| crystal | space group | theory | remark | net magnetic moment [μB/formula unit] |
|---|---|---|---|---|
| K2SiTe3 | Cmc21 | r²SCAN+rVV10 | - | 0.00 |
| perovskite LuGaO3 | Pnma | HSE06 | - | 0.00 |
| NbVTe4 | P-3m1 | r2SCAN | the magnetic order is undecided | 1.76 |
| Gd5Ru2O12 | C2/m | r2SCAN | - | 0.00 |
| RuIr4Co3 | P2 | PBEsol | doubtful; another spin order may be lower | 3.29 |
| Sr2SnRuO6 | P4/mmm | HSE06 | another spin order may be lower | 2.00 |
| irarsite (IrAsS) | P213 | r²SCAN+rVV10 | - | 0.00 |
| Na2PuBr6 | Pnnm | r²SCAN+rVV10 | - | 4.00 |
| monoclinic SrNb2O6 | - | r2SCAN | - | 0.00 |
| Ti4Ir7Ge6 | Im-3m | r2SCAN | - | 0.00 |
| Ca24Mg7PdO32 | C2/m | PBE0 | - | 0.00 |
| Hf8CuAu3 | P4/mmm | r2SCAN | - | 0.00 |